When Pt6CuZn3 (space group P2_1/m, monoclinic) is calculated with r²SCAN, the PDOS(EF) of platinum 5d orbitals per eV per atom of Pt is 0.66, the PDOS(EF) of copper 3d orbitals per eV per atom of Cu is 0.28 and the PDOS(EF) of zinc 3d orbitals per eV per atom of Zn is 0.009.